According to HSE06 hybrid DFT, monoclinic ordered CuGaTe0.5S1.5 in C2, No. 5 has a calculated least direct gap of 1.77 eV. According to r2SCAN meta-GGA, Sc5Ga2Al13 in P4/m has a shear modulus of 78 GPa and a Young's modulus of 183 GPa. At the DFT (PBEsol) level, orthorhombic intermetallic Hf2ZrGa3 in Cmmm, No. 65 (+0.75% biaxial strain in the (001) plane) shows a lowest optical phonon at the zone centre (negative if imaginary) of 107.0 cm⁻¹. According to r²SCAN + SOC, TeS2 in C2 has a undoped Seebeck coefficient (best conducting, 600 K) of 774 μV/K, a undoped Seebeck coefficient (best conducting, 900 K) of 447 μV/K, a undoped Seebeck coefficient (second, 600 K) of -2 μV/K, a undoped Seebeck coefficient (second, 900 K) of 8 μV/K, a undoped Seebeck coefficient (third, 600 K) of 301 μV/K and a undoped Seebeck coefficient (third, 900 K) of 245 μV/K. At the r²SCAN+rVV10 level, YPt2 (100) (Fd-3m) on a K2O (111) (Fm-3m) substrate (remark: this method failed a lab check: work of separation) shows a work of separation of 1.56 J/m². At the r²SCAN+rVV10 level, monoclinic titanium nickel arsenide (Ti2Ni3As4) in P21/m, No. 11 shows an energy of formation of -0.63 eV per atom. At the HSE06 hybrid DFT level, cubic barium thulium ruthenium oxide (Ba2TmRuO6) in Fm-3m, No. 225 (remark: 4f levels left out) shows a calculated least direct gap of 2.34 eV. At the r2SCAN meta-GGA level, Mg3Ga6Al in Immm shows an absorption of a small sphere in water (400 to 700 nm) of 5.8 μm²/μm³ and an absorption of a small sphere in water (700 to 1350 nm) of 1.9 μm²/μm³. At the r2SCAN meta-GGA level, tetragonal rhodium germanide (Rh8Ge) in I4/mmm, No. 139 (-3% biaxial strain in the (110) plane) shows a lattice constant a of 8.108 Å, a lattice constant c of 3.703 Å, a density of 12.25 g/cm³, a mean distance to the nearest neighbour of 2.587 Å, a shortest distance from Ge to its first shell of neighbours of 2.559 Å and a longest distance from Ge to its first shell of neighbours of 2.759 Å. According to r2SCAN meta-GGA, cubic ordered Ga0.25Al0.75N in P-43m, No. 215 (at 600 K) has a frequency below which heat is carried in 100 nm grains (50%) of 195 cm-1 and a frequency below which heat is carried in 100 nm grains (90%) of 407 cm-1. According to r2SCAN meta-GGA, Hf3Co8Cu in R3m has a shear modulus of 45 GPa. According to BSE on r²SCAN, rhombohedral B2HfMgO6 in R-3, No. 148 has a linear dichroism of the B K edge of 25.90 Mb. At the r2SCAN meta-GGA level, orthorhombic intermetallic CrNi5Rh6 in Cmmm, No. 65 shows a net moment of 0.52 μB per atom. At the HSE06 hybrid DFT level, H in an interstitial position in beta-boron oxide shows a transition level above valence band (+1/-1) of 5.30 eV and a transition level below conduction band (+1/-1) of 5.33 eV. At the r²SCAN+rVV10 level, tetragonal Mg4MnSeTe4 in I-4, No. 82 shows a sizes of spin moments (with spin-orbit coupling, Mn) of 4.39 μB. At the r²SCAN+U level, a (100)-oriented tetragonal CrGeO6Sb surface in P42nm, No. 102 (top layer 3 O, then CrGeSb) shows a filled surface states above valence top of 0.45 eV, an empty surface states below conduction bottom of 0.12 eV and a tensile surface stress averaged over directions of 1.7 N/m.